According to r2SCAN meta-GGA, Cu substituting for Ru in W2RuNi (P4/mmm) (1 in 8) has a substitution energy of 0.94 eV.
According to HSE06 hybrid DFT, Ag substituting for Cu in YScCu2O4 (P-3m1) (1 in 8) (remark: doubtful: it includes the strain energy of another functional's geometry) has a substitution energy of 0.78 eV.
According to mBEEF, S substituting for Se (site 3 of 5) in InGa7Te3Se5 (P3m1) (1 in 15) (remark: doubtful: it includes the strain energy of another functional's geometry) has a substitution energy of 0.06 eV.
At the r2SCAN meta-GGA level, Zr(Lu) in tetragonal Lu2MnSe4 (#141) (1 in 8) (remark: doubtful: it includes the strain energy of another functional's geometry) shows a substitution energy of 1.79 eV.
According to PET-OMat-S (machine-learned potential), Cd(Ag) in hexagonal TiAg2 (#191) (1 in 18) has a substitution energy of -0.08 eV.
At the SCAN+rVV10 level, Co(Bi) in hexagonal Bi2Si3O9 (#176) (1 in 4) (remark: doubtful: it includes the strain energy of another functional's geometry) shows a substitution energy of 2.11 eV.
At the r2SCAN+rVV10 level, As(N) in cubic antiperovskite Sr3NBi (1 in 7) shows a substitution energy of 0.49 eV.
According to r2SCAN meta-GGA, Bi(Mg) in tetragonal MgCd2HgSe4 (#121) (1 in 4) has a substitution energy of 3.69 eV.
At the PET-OMAD-S (machine-learned potential) level, Ti substituting for V (site 2 of 2) in ZrV2 (P63/mmc) (1 in 24) shows a substitution energy of 0.16 eV.